DFT results

DFT-r2SCAN run on Sc2NbWC3H (space group R-3m) finished: W_adh with Mg(0001) (DFT, r²SCAN) = 0.65 J/m², specific interfacial energy in contact with magnesium (0001) using the r2SCAN functional = 0.46 J/m², wetting ratio with the magnesium (0001) surface calculated using the r²SCAN meta-GGA = 0.53